First-principles data

| Formula | Symmetry | Functional | Result |
|---|---|---|---|
| TlNb2Ta13 | P4/nmm | r²SCAN | unit cell volume (32 atoms) 595.2 Å³ |
| Cu3Al | R-3m | HSE12s | unit cell volume (hexagonal axes) 155.9 Å³; number of atoms in the cell 12 |